SiTeS in C2
functional: rev-vdW-DF2
unit cell volume: 358.5 Å³
number of formula units Z: 4